Simulation summary

non-crystalline Si0.87Al0.13O1.36N0.384 by r²SCAN+rVV10 (remark: a learned potential made the glass) => mass per unit volume 2.518 g cm⁻³, modulus of elasticity 104.314 GPa, average coordination number of the cations 3.991, average bond length 1.670 Å, ΔEf -2.474 eV per atom